Computed values

| compound | space group | theory | energy width of the hyperbolic regime [eV] | C*ab | L* value | CIE a* | color coordinate b* | minimum principal-axis plasma energy ħω_p,min [eV] |
|---|---|---|---|---|---|---|---|---|
| HfNb2Mo | Immm | r2SCAN+rVV10 | 0.00 | 3 | 79 | 2 | 3 | 5.38 |
| Sc2InS | P63/mmc | r2SCAN+rVV10 | 0.00 | 10 | 80 | -4 | 9 | 2.38 |